InP3O9 (Cc) was studied in r2SCAN shifted to the HSE06 gap, where its n$_∞$ equals 1.58, its optical permittivity ε$_{opt}$ equals 2.50, its 589 nm refractive index equals 1.59, its optical birefringence (λ → ∞) equals 0.011, its birefringence Δn at 589 nm equals 0.012 and its Abbe no. equals 77. AlBaGeH (P3m1) was studied in r2SCAN shifted to the HSE06 gap, where its n$_∞$ equals 3.44, its optical permittivity ε$_{opt}$ equals 11.8, its 589 nm refractive index equals 4.71, its optical birefringence (λ → ∞) equals 0.362, its birefringence Δn at 589 nm equals 1.282 and its E$_{onset}$ (direct absorption, α = 1/μm) equals 1.64 eV. Within r2SCAN shifted to the HSE06 gap, Pt$_3$Mg$_2$O$_8$ (R-3m) is found to have a n$_∞$ of 2.28, an optical permittivity ε$_{opt}$ of 5.19, a 589 nm refractive index of 2.37, an optical birefringence (λ → ∞) of 0.124, a birefringence Δn at 589 nm of 0.126 and an Abbe no. of 19. Within r2SCAN+U+rVV10 shifted to the HSE06 gap, CrBaNaCl$_6$ (P312) is found to have a n$_∞$ of 1.74, an optical permittivity ε$_{opt}$ of 3.02, a 589 nm refractive index of 1.77, an optical birefringence (λ → ∞) of 0.003, a birefringence Δn at 589 nm of 0.004 and an Abbe no. of 29. Within r2SCAN shifted to the HSE06 gap, V$_2$CuBaNa$_2$O$_8$ (C2/c) is found to have a n$_∞$ of 1.91, an optical permittivity ε$_{opt}$ of 3.65, a 589 nm refractive index of 1.95, an optical birefringence (λ → ∞) of 0.020, a birefringence Δn at 589 nm of 0.020 and an Abbe no. of 32. Measurements on BaAl2Si2O8 (celsian, C2/c) find a refractive index of 1.59 (at 589 nm, mean over optical directions) and a size of the birefringence of 0.01 (at 589 nm). barium aluminosilicate (BaAl$_2$Si$_2$O$_8$) (P-3m1) was studied in r2SCAN shifted to the HSE06 gap, where its n$_∞$ equals 1.56, its optical permittivity ε$_{opt}$ equals 2.42, its 589 nm refractive index equals 1.57, its optical birefringence (λ → ∞) equals 0.002, its birefringence Δn at 589 nm equals 0.002 and its Abbe no. equals 70. Within r2SCAN+U shifted to the HSE06 gap, scheelite-type CrErO$_4$ is found to have a n$_∞$ of 2.22, an optical permittivity ε$_{opt}$ of 4.94, a 589 nm refractive index of 2.33, an optical birefringence (λ → ∞) of 0.113, a birefringence Δn at 589 nm of 0.134 and an E$_{onset}$ (direct absorption, α = 1/μm) of 2.63 eV. Cs3AcNb2O8 (P-3m1) was studied in r2SCAN shifted to the HSE06 gap, where its n$_∞$ equals 1.79, its optical permittivity ε$_{opt}$ equals 3.19, its 589 nm refractive index equals 1.82, its optical birefringence (λ → ∞) equals 0.041, its birefringence Δn at 589 nm equals 0.044 and its Abbe no. equals 41. MnCa$_5$Br$_{12}$ (C2/m) was studied in r2SCAN+U+rVV10 shifted to the HSE06 gap, where its n$_∞$ equals 1.80, its optical permittivity ε$_{opt}$ equals 3.23, its 589 nm refractive index equals 1.83, its optical birefringence (λ → ∞) equals 0.032, its birefringence Δn at 589 nm equals 0.035 and its Abbe no. equals 34. Within r2SCAN shifted to the HSE06 gap, ZnCdSr$_2$O$_2$Se$_2$ (P3m1) is found to have a n$_∞$ of 2.18, an optical permittivity ε$_{opt}$ of 4.76, a 589 nm refractive index of 2.30, an optical birefringence (λ → ∞) of 0.113, a birefringence Δn at 589 nm of 0.156 and an E$_{onset}$ (direct absorption, α = 1/μm) of 2.66 eV. Within r2SCAN+U shifted to the HSE06 gap, MnZnMgF$_6$ (P-31c) is found to have a n$_∞$ of 1.47, an optical permittivity ε$_{opt}$ of 2.16, a 589 nm refractive index of 1.48, an optical birefringence (λ → ∞) of 0.015, a birefringence Δn at 589 nm of 0.016 and an Abbe no. of 85. Within r2SCAN+rVV10 shifted to the HSE06 gap, C$_{15}$H$_{12}$N$_2$O (P-1) is found to have a n$_∞$ of 1.84, an optical permittivity ε$_{opt}$ of 3.38, a 589 nm refractive index of 1.91, an optical birefringence (λ → ∞) of 0.335, a birefringence Δn at 589 nm of 0.407 and an Abbe no. of 15. Ti$_2$O$_6$P (C2/m) was studied in r2SCAN+U shifted to the HSE06 gap, where its n$_∞$ equals 1.72, its optical permittivity ε$_{opt}$ equals 2.95, its 589 nm refractive index equals 2.22, its optical birefringence (λ → ∞) equals 0.336, its birefringence Δn at 589 nm equals 1.384 and its E$_{onset}$ (direct absorption, α = 1/μm) equals 2.15 eV. KMgNiIO6 (P312) was studied in r2SCAN shifted to the HSE06 gap, where its n$_∞$ equals 1.69, its optical permittivity ε$_{opt}$ equals 2.86, its 589 nm refractive index equals 1.71, its optical birefringence (λ → ∞) equals 0.104, its birefringence Δn at 589 nm equals 0.116 and its Abbe no. equals 39. Within r2SCAN+U shifted to the HSE06 gap, VHfSc$_2$O$_6$ (R3) is found to have a n$_∞$ of 2.11, an optical permittivity ε$_{opt}$ of 4.47, a 589 nm refractive index of 2.20, an optical birefringence (λ → ∞) of 0.060, a birefringence Δn at 589 nm of 0.075 and an Abbe no. of 13. Within r2SCAN+rVV10 shifted to the HSE06 gap, Zr$_3$Mn$_2$Se$_8$ (C2/m) is found to have a n$_∞$ of 3.21, an optical permittivity ε$_{opt}$ of 10.3, a 589 nm refractive index of 3.90, an optical birefringence (λ → ∞) of 0.156, a birefringence Δn at 589 nm of 0.455 and an E$_{onset}$ (direct absorption, α = 1/μm) of 1.33 eV. Within r2SCAN+U shifted to the HSE06 gap, Mn$_2$Bi$_3$Sb$_3$O$_{14}$ (R-3m) is found to have a n$_∞$ of 2.19, an optical permittivity ε$_{opt}$ of 4.81, a 589 nm refractive index of 2.27, an optical birefringence (λ → ∞) of 0.016, a birefringence Δn at 589 nm of 0.027 and an Abbe no. of 18. C$_{10}$H$_8$F$_2$O$_2$ (P1) was studied in r2SCAN+rVV10 shifted to the HSE06 gap, where its n$_∞$ equals 1.70, its optical permittivity ε$_{opt}$ equals 2.89, its 589 nm refractive index equals 1.73, its optical birefringence (λ → ∞) equals 0.193, its birefringence Δn at 589 nm equals 0.216 and its Abbe no. equals 29. Within r2SCAN shifted to the HSE06 gap, CaLa2ThN4 (I4/mmm) is found to have a n$_∞$ of 2.69, an optical permittivity ε$_{opt}$ of 7.23, a 589 nm refractive index of 3.10, an optical birefringence (λ → ∞) of 0.028, a birefringence Δn at 589 nm of 0.054 and an E$_{onset}$ (direct absorption, α = 1/μm) of 1.72 eV. Pa$_3$LaN$_6$ (P2$_1$/m) was studied in r2SCAN shifted to the HSE06 gap, where its n$_∞$ equals 2.94, its optical permittivity ε$_{opt}$ equals 8.65, its 589 nm refractive index equals 3.29, its optical birefringence (λ → ∞) equals 0.096, its birefringence Δn at 589 nm equals 0.152 and its E$_{onset}$ (direct absorption, α = 1/μm) equals 2.15 eV. Within r2SCAN shifted to the HSE06 gap, UPaRb$_2$O$_6$ (P4/mmm) is found to have a n$_∞$ of 1.95, an optical permittivity ε$_{opt}$ of 3.79, a 589 nm refractive index of 1.98, an optical birefringence (λ → ∞) of 0.000, a birefringence Δn at 589 nm of 0.000 and an Abbe no. of 39. Experiment gives ErBO3 (phase not stated) a refractive index of 1.825 (at 589 nm, greatest principal value). Within r2SCAN shifted to the HSE06 gap, erbium orthoborate (ErBO$_3$) (C2/c) is found to have a n$_∞$ of 1.78, an optical permittivity ε$_{opt}$ of 3.17, a 589 nm refractive index of 1.80, an optical birefringence (λ → ∞) of 0.010, a birefringence Δn at 589 nm of 0.010 and an Abbe no. of 71. InBiLa$_2$O$_7$ (Imma) was studied in r2SCAN shifted to the HSE06 gap, where its n$_∞$ equals 2.12, its optical permittivity ε$_{opt}$ equals 4.50, its 589 nm refractive index equals 2.22, its optical birefringence (λ → ∞) equals 0.068, its birefringence Δn at 589 nm equals 0.079 and its E$_{onset}$ (direct absorption, α = 1/μm) equals 2.71 eV. Within r2SCAN shifted to the HSE06 gap, CsBC$_2$F$_8$ (P2$_1$/m) is found to have a n$_∞$ of 1.41, an optical permittivity ε$_{opt}$ of 1.98, a 589 nm refractive index of 1.41, an optical birefringence (λ → ∞) of 0.022, a birefringence Δn at 589 nm of 0.023 and an Abbe no. of 100.